Free holes in trigonal InSiSe3 (P-31m) was studied in HSE06+SOC, where its thermoelectric power at 600 K and a carrier density of 1e+18 cm⁻³ equals 699 μV K⁻¹, its thermoelectric power at 600 K and a carrier density of 1e+19 cm⁻³ equals 501 μV K⁻¹, its thermoelectric power at 600 K and a carrier density of 1e+20 cm⁻³ equals 304 μV K⁻¹ and its thermoelectric power at 600 K and a carrier density of 1e+21 cm⁻³ equals 124 μV K⁻¹. Free holes in orthorhombic Cd2SnO4 was studied in HSE06+SOC, where its thermoelectric power at 600 K and a carrier density of 1e+18 cm⁻³ equals 802 μV K⁻¹, its thermoelectric power at 600 K and a carrier density of 1e+19 cm⁻³ equals 604 μV K⁻¹, its thermoelectric power at 600 K and a carrier density of 1e+20 cm⁻³ equals 406 μV K⁻¹ and its thermoelectric power at 600 K and a carrier density of 1e+21 cm⁻³ equals 210 μV K⁻¹. Within r2SCAN+SOC, electron carriers in monoclinic BiN2F3 (P2_1/m) is found to have a thermoelectric power at 600 K and a carrier density of 1e+18 cm⁻³ of -747 μV K⁻¹, a thermoelectric power at 600 K and a carrier density of 1e+19 cm⁻³ of -549 μV K⁻¹, a thermoelectric power at 600 K and a carrier density of 1e+20 cm⁻³ of -351 μV K⁻¹ and a thermoelectric power at 600 K and a carrier density of 1e+21 cm⁻³ of -152 μV K⁻¹. Within r2SCAN+SOC, electron carriers in monoclinic Sr2BiInO6 (P2_1/c) is found to have a thermoelectric power at 600 K and a carrier density of 1e+18 cm⁻³ of -502 μV K⁻¹, a thermoelectric power at 600 K and a carrier density of 1e+19 cm⁻³ of -306 μV K⁻¹ and a thermoelectric power at 600 K and a carrier density of 1e+20 cm⁻³ of -130 μV K⁻¹. Within r2SCAN+SOC, free holes in hexagonal YScO3 (P6_3/mmc) is found to have a thermoelectric power at 600 K and a carrier density of 1e+18 cm⁻³ of 764 μV K⁻¹, a thermoelectric power at 600 K and a carrier density of 1e+19 cm⁻³ of 566 μV K⁻¹, a thermoelectric power at 600 K and a carrier density of 1e+20 cm⁻³ of 371 μV K⁻¹ and a thermoelectric power at 600 K and a carrier density of 1e+21 cm⁻³ of 197 μV K⁻¹. Electron carriers in orthorhombic BaO2 (Cmce) was studied in HSE06+SOC, where its thermoelectric power at 600 K and a carrier density of 1e+18 cm⁻³ equals -739 μV K⁻¹, its thermoelectric power at 600 K and a carrier density of 1e+19 cm⁻³ equals -541 μV K⁻¹, its thermoelectric power at 600 K and a carrier density of 1e+20 cm⁻³ equals -344 μV K⁻¹ and its thermoelectric power at 600 K and a carrier density of 1e+21 cm⁻³ equals -159 μV K⁻¹. Within r2SCAN+SOC, free holes in trigonal AgCu(BF4)2 (P-3m1) (remark: The undoped crystal's own electrons and holes change the coefficient by 10 μV/K or more up to 10¹⁹ per cm³ at 600 K and up to 10²⁰ at 900 K, and the second set's often at heavier doping and lower temperature too. Those values, of which some even have their sign reversed, hang on the gap, and on giving electrons and holes the same relaxation time. r2SCAN usually makes a gap too narrow. HSE06 gives these bands a gap of 3.28 eV; The holes are so heavy that they may hop rather than move in bands, which the calculation assumes) is found to have a thermoelectric power at 600 K and a carrier density of 1e+19 cm⁻³ of 658 μV K⁻¹, a thermoelectric power at 600 K and a carrier density of 1e+20 cm⁻³ of 477 μV K⁻¹ and a thermoelectric power at 600 K and a carrier density of 1e+21 cm⁻³ of 276 μV K⁻¹. Free holes in zircon-type SmAsO4 was studied in r2SCAN+SOC, where its thermoelectric power at 600 K and a carrier density of 1e+18 cm⁻³ equals 846 μV K⁻¹, its thermoelectric power at 600 K and a carrier density of 1e+19 cm⁻³ equals 647 μV K⁻¹, its thermoelectric power at 600 K and a carrier density of 1e+20 cm⁻³ equals 449 μV K⁻¹ and its thermoelectric power at 600 K and a carrier density of 1e+21 cm⁻³ equals 252 μV K⁻¹. Electron carriers in monoclinic Na2PdP2O7 (C2/c) was studied in HSE06+SOC (remark: The electrons are so heavy that they may hop rather than move in bands, which the calculation assumes), where its thermoelectric power at 600 K and a carrier density of 1e+18 cm⁻³ equals -759 μV K⁻¹, its thermoelectric power at 600 K and a carrier density of 1e+19 cm⁻³ equals -560 μV K⁻¹, its thermoelectric power at 600 K and a carrier density of 1e+20 cm⁻³ equals -361 μV K⁻¹ and its thermoelectric power at 600 K and a carrier density of 1e+21 cm⁻³ equals -156 μV K⁻¹. Free holes in monoclinic BaSb3 (C2/m) was studied in HSE06+SOC, where its thermoelectric power at 600 K and a carrier density of 1e+18 cm⁻³ equals 4 μV K⁻¹, its thermoelectric power at 600 K and a carrier density of 1e+19 cm⁻³ equals 4 μV K⁻¹, its thermoelectric power at 600 K and a carrier density of 1e+20 cm⁻³ equals 8 μV K⁻¹ and its thermoelectric power at 600 K and a carrier density of 1e+21 cm⁻³ equals 13 μV K⁻¹. Free holes in tetragonal Ag2MgGeSe4 (I-4) was studied in HSE06+SOC, where its thermoelectric power at 600 K and a carrier density of 1e+18 cm⁻³ equals 649 μV K⁻¹, its thermoelectric power at 600 K and a carrier density of 1e+19 cm⁻³ equals 452 μV K⁻¹, its thermoelectric power at 600 K and a carrier density of 1e+20 cm⁻³ equals 268 μV K⁻¹ and its thermoelectric power at 600 K and a carrier density of 1e+21 cm⁻³ equals 126 μV K⁻¹. Electron carriers in orthorhombic KNaS (Pnma) was studied in r2SCAN+SOC, where its thermoelectric power at 600 K and a carrier density of 1e+18 cm⁻³ equals -435 μV K⁻¹, its thermoelectric power at 600 K and a carrier density of 1e+19 cm⁻³ equals -242 μV K⁻¹ and its thermoelectric power at 600 K and a carrier density of 1e+20 cm⁻³ equals -87 μV K⁻¹. Within r2SCAN+SOC, free holes in alpha-Bi (remark: The undoped crystal's own electrons and holes change the coefficient by 10 μV/K or more up to 10¹⁹ per cm³ at 300 K, up to 10²⁰ at 600 K and up to 10²⁰ at 900 K, and the second set's often at heavier doping and lower temperature too. Those values, of which some even have their sign reversed, hang on the overlap, and on giving electrons and holes the same relaxation time. r2SCAN can close a real gap. HSE06 gives these bands no gap) is found to have a thermoelectric power at 600 K and a carrier density of 1e+18 cm⁻³ of -30 μV K⁻¹, a thermoelectric power at 600 K and a carrier density of 1e+19 cm⁻³ of -5 μV K⁻¹, a thermoelectric power at 600 K and a carrier density of 1e+20 cm⁻³ of 180 μV K⁻¹ and a thermoelectric power at 600 K and a carrier density of 1e+21 cm⁻³ of 122 μV K⁻¹. Within HSE06, holes in NdPt3B (P4mm) is found to have a thermoelectric power at 600 K and a carrier density of 1e+18 cm⁻³ of 1 μV K⁻¹, a thermoelectric power at 600 K and a carrier density of 1e+19 cm⁻³ of 1 μV K⁻¹, a thermoelectric power at 600 K and a carrier density of 1e+20 cm⁻³ of 1 μV K⁻¹ and a thermoelectric power at 600 K and a carrier density of 1e+21 cm⁻³ of 5 μV K⁻¹. Electron carriers in hexagonal La2Si3O9 (P6_3/m) was studied in HSE06+SOC, where its thermoelectric power at 600 K and a carrier density of 1e+18 cm⁻³ equals -637 μV K⁻¹, its thermoelectric power at 600 K and a carrier density of 1e+19 cm⁻³ equals -439 μV K⁻¹, its thermoelectric power at 600 K and a carrier density of 1e+20 cm⁻³ equals -250 μV K⁻¹ and its thermoelectric power at 600 K and a carrier density of 1e+21 cm⁻³ equals -96 μV K⁻¹. Within r2SCAN+SOC, free holes in triclinic BaGa2(P2O7)2 (P-1) (remark: The holes are so heavy that they may hop rather than move in bands, which the calculation assumes) is found to have a thermoelectric power at 600 K and a carrier density of 1e+18 cm⁻³ of 773 μV K⁻¹, a thermoelectric power at 600 K and a carrier density of 1e+19 cm⁻³ of 574 μV K⁻¹, a thermoelectric power at 600 K and a carrier density of 1e+20 cm⁻³ of 376 μV K⁻¹ and a thermoelectric power at 600 K and a carrier density of 1e+21 cm⁻³ of 179 μV K⁻¹. Within r2SCAN+SOC, holes in Ba3V2S8 (R-3m) is found to have a thermoelectric power at 600 K and a carrier density of 1e+18 cm⁻³ of 658 μV K⁻¹, a thermoelectric power at 600 K and a carrier density of 1e+19 cm⁻³ of 461 μV K⁻¹, a thermoelectric power at 600 K and a carrier density of 1e+20 cm⁻³ of 274 μV K⁻¹ and a thermoelectric power at 600 K and a carrier density of 1e+21 cm⁻³ of 131 μV K⁻¹. Free holes in orthorhombic HgCd2Te3 (Cmc2_1) was studied in r2SCAN+SOC (remark: The undoped crystal's own electrons and holes change the coefficient by 10 μV/K or more up to 10¹⁸ per cm³ at 600 K and up to 10¹⁹ at 900 K, and the second set's often at heavier doping and lower temperature too. Those values, of which some even have their sign reversed, hang on the gap, and on giving electrons and holes the same relaxation time. r2SCAN usually makes a gap too narrow. HSE06 gives these bands a gap of 0.76 eV), where its thermoelectric power at 600 K and a carrier density of 1e+18 cm⁻³ equals 470 μV K⁻¹, its thermoelectric power at 600 K and a carrier density of 1e+19 cm⁻³ equals 356 μV K⁻¹, its thermoelectric power at 600 K and a carrier density of 1e+20 cm⁻³ equals 178 μV K⁻¹ and its thermoelectric power at 600 K and a carrier density of 1e+21 cm⁻³ equals 54 μV K⁻¹. Free holes in monoclinic SiTe2 (P2_1/c) was studied in r2SCAN+SOC (remark: The undoped crystal's own electrons and holes change the coefficient by 10 μV/K or more up to 10¹⁸ per cm³ at 900 K, and the second set's often at heavier doping and lower temperature too. Those values hang on the gap, and on giving electrons and holes the same relaxation time. r2SCAN usually makes a gap too narrow. HSE06 gives these bands a gap of 1.17 eV), where its thermoelectric power at 600 K and a carrier density of 1e+18 cm⁻³ equals 551 μV K⁻¹, its thermoelectric power at 600 K and a carrier density of 1e+19 cm⁻³ equals 358 μV K⁻¹, its thermoelectric power at 600 K and a carrier density of 1e+20 cm⁻³ equals 197 μV K⁻¹ and its thermoelectric power at 600 K and a carrier density of 1e+21 cm⁻³ equals 101 μV K⁻¹. Electron carriers in monoclinic Ag2GeF6 (P2_1/c) was studied in HSE06+SOC, where its thermoelectric power at 600 K and a carrier density of 1e+18 cm⁻³ equals -493 μV K⁻¹, its thermoelectric power at 600 K and a carrier density of 1e+19 cm⁻³ equals -298 μV K⁻¹ and its thermoelectric power at 600 K and a carrier density of 1e+20 cm⁻³ equals -124 μV K⁻¹. Within HSE06+SOC, holes in pyrochlore Y2Ge2O7 (Fd-3m) is found to have a thermoelectric power at 600 K and a carrier density of 1e+18 cm⁻³ of 829 μV K⁻¹, a thermoelectric power at 600 K and a carrier density of 1e+19 cm⁻³ of 630 μV K⁻¹, a thermoelectric power at 600 K and a carrier density of 1e+20 cm⁻³ of 432 μV K⁻¹ and a thermoelectric power at 600 K and a carrier density of 1e+21 cm⁻³ of 234 μV K⁻¹. Free holes in orthorhombic BaAu2GeTe4 (I222) was studied in r2SCAN+SOC (remark: The undoped crystal's own electrons and holes change the coefficient by 10 μV/K or more up to 10¹⁹ per cm³ at 300 K, up to 10²⁰ at 600 K and up to 10²⁰ at 900 K, and the second set's often at heavier doping and lower temperature too. Those values hang on the overlap, and on giving electrons and holes the same relaxation time. r2SCAN can close a real gap. HSE06 gives these bands a gap of 0.11 eV), where its thermoelectric power at 600 K and a carrier density of 1e+18 cm⁻³ equals 10 μV K⁻¹, its thermoelectric power at 600 K and a carrier density of 1e+19 cm⁻³ equals 21 μV K⁻¹, its thermoelectric power at 600 K and a carrier density of 1e+20 cm⁻³ equals 85 μV K⁻¹ and its thermoelectric power at 600 K and a carrier density of 1e+21 cm⁻³ equals 32 μV K⁻¹. Within HSE06+SOC, free holes in tetragonal AgCuZnSiTe4 (I-4) is found to have a thermoelectric power at 600 K and a carrier density of 1e+18 cm⁻³ of 515 μV K⁻¹, a thermoelectric power at 600 K and a carrier density of 1e+19 cm⁻³ of 326 μV K⁻¹, a thermoelectric power at 600 K and a carrier density of 1e+20 cm⁻³ of 169 μV K⁻¹ and a thermoelectric power at 600 K and a carrier density of 1e+21 cm⁻³ of 67 μV K⁻¹. Within r2SCAN+SOC, holes in GeSb2Te4 (Pbam) (remark: The undoped crystal's own electrons and holes change the coefficient by 10 μV/K or more up to 10¹⁸ per cm³ at 300 K, up to 10²⁰ at 600 K and up to 10²⁰ at 900 K, and the second set's often at heavier doping and lower temperature too. Those values, of which some even have their sign reversed, hang on the gap, and on giving electrons and holes the same relaxation time. r2SCAN usually makes a gap too narrow. HSE06 gives these bands a gap of 0.38 eV) is found to have a thermoelectric power at 600 K and a carrier density of 1e+18 cm⁻³ of -7 μV K⁻¹, a thermoelectric power at 600 K and a carrier density of 1e+19 cm⁻³ of 92 μV K⁻¹, a thermoelectric power at 600 K and a carrier density of 1e+20 cm⁻³ of 221 μV K⁻¹ and a thermoelectric power at 600 K and a carrier density of 1e+21 cm⁻³ of 75 μV K⁻¹. Electron carriers in alpha-Mg2C3 was studied in HSE06+SOC, where its thermoelectric power at 600 K and a carrier density of 1e+18 cm⁻³ equals -573 μV K⁻¹, its thermoelectric power at 600 K and a carrier density of 1e+19 cm⁻³ equals -376 μV K⁻¹, its thermoelectric power at 600 K and a carrier density of 1e+20 cm⁻³ equals -188 μV K⁻¹ and its thermoelectric power at 600 K and a carrier density of 1e+21 cm⁻³ equals -56 μV K⁻¹. Within r2SCAN+SOC, free holes in triclinic Bi3InTa4O16 (P1) is found to have a thermoelectric power at 600 K and a carrier density of 1e+18 cm⁻³ of 715 μV K⁻¹, a thermoelectric power at 600 K and a carrier density of 1e+19 cm⁻³ of 516 μV K⁻¹, a thermoelectric power at 600 K and a carrier density of 1e+20 cm⁻³ of 318 μV K⁻¹ and a thermoelectric power at 600 K and a carrier density of 1e+21 cm⁻³ of 116 μV K⁻¹. Electron carriers in trirutile-type Li2TiF6 was studied in HSE06+SOC (remark: The electrons are so heavy that they may hop rather than move in bands, which the calculation assumes), where its thermoelectric power at 600 K and a carrier density of 1e+18 cm⁻³ equals -929 μV K⁻¹, its thermoelectric power at 600 K and a carrier density of 1e+19 cm⁻³ equals -730 μV K⁻¹, its thermoelectric power at 600 K and a carrier density of 1e+20 cm⁻³ equals -532 μV K⁻¹ and its thermoelectric power at 600 K and a carrier density of 1e+21 cm⁻³ equals -333 μV K⁻¹. Free holes in orthorhombic BaSi6N8 (Imm2) was studied in HSE06+SOC, where its thermoelectric power at 600 K and a carrier density of 1e+18 cm⁻³ equals 752 μV K⁻¹, its thermoelectric power at 600 K and a carrier density of 1e+19 cm⁻³ equals 553 μV K⁻¹, its thermoelectric power at 600 K and a carrier density of 1e+20 cm⁻³ equals 356 μV K⁻¹ and its thermoelectric power at 600 K and a carrier density of 1e+21 cm⁻³ equals 166 μV K⁻¹. Within r2SCAN+SOC, free holes in monoclinic Ba6OSe3S2 (C2/m) is found to have a thermoelectric power at 600 K and a carrier density of 1e+18 cm⁻³ of 673 μV K⁻¹, a thermoelectric power at 600 K and a carrier density of 1e+19 cm⁻³ of 476 μV K⁻¹, a thermoelectric power at 600 K and a carrier density of 1e+20 cm⁻³ of 290 μV K⁻¹ and a thermoelectric power at 600 K and a carrier density of 1e+21 cm⁻³ of 140 μV K⁻¹. Free holes in orthorhombic CsTaB2O6 (Pmn2_1) was studied in HSE06+SOC, where its thermoelectric power at 600 K and a carrier density of 1e+18 cm⁻³ equals 790 μV K⁻¹, its thermoelectric power at 600 K and a carrier density of 1e+19 cm⁻³ equals 592 μV K⁻¹, its thermoelectric power at 600 K and a carrier density of 1e+20 cm⁻³ equals 393 μV K⁻¹ and its thermoelectric power at 600 K and a carrier density of 1e+21 cm⁻³ equals 195 μV K⁻¹. Within HSE06+SOC, electron carriers in orthorhombic SrBr2·H2O (Pnma) is found to have a thermoelectric power at 600 K and a carrier density of 1e+18 cm⁻³ of -434 μV K⁻¹, a thermoelectric power at 600 K and a carrier density of 1e+19 cm⁻³ of -241 μV K⁻¹ and a thermoelectric power at 600 K and a carrier density of 1e+20 cm⁻³ of -87 μV K⁻¹. Electrons in MoSb2O6 (P-1) was studied in r2SCAN+SOC, where its thermoelectric power at 600 K and a carrier density of 1e+18 cm⁻³ equals -635 μV K⁻¹, its thermoelectric power at 600 K and a carrier density of 1e+19 cm⁻³ equals -436 μV K⁻¹, its thermoelectric power at 600 K and a carrier density of 1e+20 cm⁻³ equals -238 μV K⁻¹ and its thermoelectric power at 600 K and a carrier density of 1e+21 cm⁻³ equals -53 μV K⁻¹.